Sc7Al (P-3m1), element: Al
functional: r2SCAN
surface energy of the most stable facet and termination: 1.20 J m⁻²
WF of the most easily formed facet in its most stable termination: 3.74 eV
aluminum share of the lowest-energy facet viewed down the surface normal: 24 %

Sc₂Ni₂Sn (P4/mbm)
functional: r2SCAN
surface energy of the most stable facet and termination: 1.19 J m⁻²
WF of the most easily formed facet in its most stable termination: 3.51 eV